Calculated properties

Cu2CdGeSe2S2 (space group Fmm2) | r2SCAN meta-GGA | average on-site force constant of Cu: 60 N/m | average on-site force constant of Cd: 86 N/m | average on-site force constant of Ge: 206 N/m | average on-site force constant of Se: 138 N/m | average on-site force constant of S: 141 N/m
lanthanum cobalt zinc nitride La2CoZnN (space group P4/mmm) | r2SCAN meta-GGA | C_abs/V of a small sphere in water (400–700 nm): 22 μm²/μm³ | C_abs/V of a small sphere in water (700–1350 nm): 6.0 μm²/μm³
Cd2Zn2Te3Se (space group C2) | r²SCAN, on the structure from r²SCANh | ion-clamped dielectric constant from the r2SCAN meta-GGA: 7.48
BaCuSeF (space group P4/nmm), Ba on Cu's site | r²SCAN with HSE06 band edges (remark: further charges may be stable) | ε(+/-) − Ev: 2.16 eV | Ec − ε(+/-): 0.38 eV
Fe5Co3 intermetallic (space group Immm) | r2SCAN meta-GGA | spontaneous magnetization: 2.49 T | spin polarisation at the Fermi level: -19 %
C28H22N4 (space group P-1) | r²SCAN+rVV10 | E_above_hull: 195 meV per atom | cohesive energy Ec: 5.28 eV atom⁻¹ | density ρ: 1.44 g/cc
amorphous aluminum zirconium oxynitride (Zr/(Al+Zr) = 0.06, N/(N+O) = 0.12) | r²SCAN+rVV10 (remark: a learned potential made the glass) | Cahill–Pohl κ_min at 300 K: 1.4 W/mK | glass-limit thermal conductivity from Cahill's formula for T ≫ ΘD: 1.9 W/mK | longitudinal sound velocity: 8.06 km/s | shear wave velocity: 4.38 km/s
La7SbBr12 (space group R-3) | r²SCAN+rVV10 | N(EF): 0.37 per eV per atom
FeIn(BO3)2 (space group R-3), evaluated at temperature T = 600 K | r²SCAN+U | lattice contribution to the thermal conductivity parallel to a: 7.0 W/mK | lattice thermal conductivity κl in the b direction: 7.0 W/mK | LTC along the c-axis: 5.9 W/mK
CsSm(CO3)2 (space group C2/c), magnesium atom occupying a samarium lattice site | HSE06 hybrid DFT (remark: further charges may be stable; 4f levels left out) | ε(0/-) − Ev: 0.95 eV | Ec − ε(0/-): 5.10 eV
bismuth cadmium oxide BiCdO3 (space group R3) | r2SCAN meta-GGA | average electron effective mass: 2.10 m₀
bismuth osmium selenide BiOsSe (space group P21/c) | r2SCAN meta-GGA | second-order elastic constant C46: -22.7 GPa
cesium lutetium oxide CsLuO2 (space group P63/mmc) | B3PW91 | computed bandgap: 4.3 eV
Rb6(AsF6)F6 (space group R-3) | HSE06 hybrid DFT | largest unsigned sphere-projected magnetic moment among fluorine sites: 0.17 μB
TiPd2Al3 intermetallic (space group P4/mmm) | r2SCAN meta-GGA | computed bandgap: 0.0 eV
rubidium yttrium sulfide RbYS4 (space group P4/nbm) | r2SCAN meta-GGA (remark: without LO-TO splitting) | highest Γ-point phonon frequency: 486 cm-1